Computed values

formula; space group; theory; remark; result
Li5Fe3O8; R-3m; r²SCAN+U; -; total magnetic moment 3.00 μB/formula unit
β-CrRbCl3; -; r²SCAN+U; -; total spin moment 0.00 μB per formula unit
Ni4PtFe3; Cmmm; r²SCAN+rVV10; another spin order may be lower; magnetic moment 12.28 μB/formula unit
TaAlCr2Se6; R3; GGA-PBE; another spin order may be lower; magnetic moment 4.41 μB/formula unit
Au5CuSe3; P-3m1; r²SCAN+rVV10; -; total spin moment 0.00 μB/formula unit
chromic arsenate; I4_1md; PBE+U; -; M_tot 0.00 μB per formula unit
NbSbS2; R-3m; DFT-LDA; -; net magnetic moment 0.00 μB per formula unit
CoW3; Pm-3n; SCAN; another spin order may be lower; net moment per formula unit 2.10 μB
InCr; Fd-3m; GGA-PBEsol; -; total spin moment per formula unit 0.00 μB
Ni2Co3Mn3; Immm; HSE; another spin order may be lower; total spin moment 17.68 μB/formula unit
MnZnTe2; C2/m; GGA-PBE; -; magnetic moment per formula unit 0.00 μB
MnRu2PtNi4; P4/mmm; GGA-PBEsol; another spin order may be lower; net moment 1.67 μB/formula unit